First-principles data

According to a calculation of effective masses (r2SCAN on HSE06's structure, without spin-orbit coupling), Ti3SnO8 [Immm, no. 71] has a splitting between the top two valence bands at the VBM of 0.55 eV.